DFT results

Calculations on cubic CaTi₂ZrO₆ in No. 225 with PBEsol yield a conventional cell volume of 446.7 Å³ and a number of formula units Z of 4. Calculations on tetragonal VO₂ in No. 87 with r2SCAN yield a volume of the unit cell (24 atoms) of 285.4 Å³. With LDA, we obtain for trigonal Na₃HF₂ in No. 164 a cell volume V of 70.87 Å³ and a number of atoms in the cell of 6. Calculations on orthorhombic Ga₃Al₃P₄As₂ in No. 25 with PET-OMat-S (machine-learned potential) yield a conventional cell volume of 261.1 Å³ and a number of atoms in the cell of 12. Calculations on tetragonal NiPd in No. 129 with PET-OMat-S (machine-learned potential) yield a conventional cell volume (4 atoms) of 52.44 Å³ and a volume per atom of 13.11 Å³. Calculations on rhombohedral Sr₂NF in No. 160 with r2SCAN yield a volume of the conventional unit cell (hexagonal axes, Z = 3) of 228.5 Å³. Calculations on TiVN2 in R-3m with optPBE-vdW yield a volume of the unit cell (hexagonal axes, Z = 3) of 110.7 Å³. Calculations on cubic InS in No. 225 with MACE-MPA-0 (machine-learned potential) yield a volume of the unit cell (8 atoms) of 180.6 Å³. With PBE, we obtain for Hf3ZrN4 in R-3m a volume of the conventional unit cell (hexagonal axes) of 283.7 Å³ and a number of formula units Z of 3. Calculations on ReMoS2Se2 in Pm with PBE+D3(BJ) yield a conventional cell volume (Z = 1) of 109.9 Å³ and a volume per atom of 18.32 Å³. Calculations on hexagonal ZrSSe in No. 187 with GFN1-xTB (tight binding) (remark: doubtful: it relaxed to a cell whose proportions differ from the given one's by over 8%) yield a unit cell volume (Z = 2) of 134.3 Å³. Calculations on hcp Zn in No. 194 with r2SCAN+rVV10 yield a volume of the unit cell of 28.16 Å³ and a number of atoms in the cell of 2. Calculations on orthorhombic SrY₂Se₄ in No. 62 with r2SCAN yield a unit-cell volume of 781.8 Å³ and a number of formula units Z of 4. Calculations on TiO2(B) in C2/m with LDA yield a unit cell volume of 277.2 Å³ and a number of formula units Z of 8. Calculations on Sc2AgSi2 in P4/mbm with LDA yield a volume of the conventional unit cell (Z = 2) of 169.0 Å³ and a volume per atom of 16.90 Å³. Calculations on rhombohedral La₂Co₂Ge in No. 166 with r2SCAN yield a volume of the unit cell (hexagonal axes) of 367.3 Å³, a number of formula units Z of 3 and a volume per atom of 24.48 Å³. Calculations on orthorhombic Mg₃₀MnFeO₃₂ in No. 47 with r2SCAN+U yield a volume of the unit cell of 601.0 Å³ and a number of atoms in the cell of 64. Calculations on orthorhombic Hf₄Re₃Al in No. 47 with r2SCAN yield a unit cell volume (Z = 1) of 141.4 Å³. Calculations on tetragonal Sr₂Nb₇O₁₀ in No. 139 with r2SCAN yield a volume of the unit cell of 508.4 Å³ and a number of formula units Z of 2. With HSE06, we obtain for tetragonal MgHf₂Ir₃ in No. 123 a unit-cell volume of 99.74 Å³ and a number of formula units Z of 1. Calculations on CuInC4N4 in P-43m with LAK yield a conventional cell volume (10 atoms) of 226.5 Å³. Calculations on NaLi3TiTeSe3 in P21 with r2SCAN+rVV10 yield a unit-cell volume (18 atoms) of 431.3 Å³. Calculations on monoclinic ordered Sn₀.₅Si₀.₅O₂ in No. 9 with r2SCAN yield a cell volume V of 391.1 Å³ and a number of atoms in the cell of 24. With AM05, we obtain for Ba3ZnHgP4 in Cm a volume of the conventional unit cell (Z = 2) of 467.5 Å³ and a volume per atom of 25.97 Å³. With r2SCAN, we obtain for Fr2PbF8 in C2/m a cell volume (Z = 2) of 655.4 Å³. Calculations on monoclinic Ba₃Bi₂Sb₄ in No. 15 with PET-OMAD-S+D3(BJ) (machine-learned potential) yield a volume of the conventional unit cell of 1271 Å³ and a number of formula units Z of 4. Calculations on trigonal PtAgCu in No. 156 with rMS-RPBEl yield a conventional cell volume of 43.65 Å³ and a number of formula units Z of 1. Calculations on In3Al2PAs4 in Imm2 with MACE-MPA-0 (machine-learned potential) yield a unit cell volume of 526.5 Å³ and a number of atoms in the cell of 20. Calculations on tetragonal CsLaOs₄P₄ in No. 123 with PBE yield a cell volume (Z = 1) of 208.7 Å³. Calculations on rhombohedral ordered Sn₀.₂Ge₀.₈Te in No. 160 with PBEsol yield a unit cell volume (hexagonal axes) of 814.0 Å³ and a number of atoms in the cell of 30. Calculations on hexagonal La₈Ni₄Ga₄I₃ in No. 187 with r2SCAN yield a conventional cell volume (19 atoms) of 568.5 Å³. With GFN1-xTB (tight binding), we obtain for SnSi4C5 in R3m a conventional cell volume (hexagonal axes) of 349.5 Å³, a number of atoms in the cell of 30 and a volume per atom of 11.65 Å³.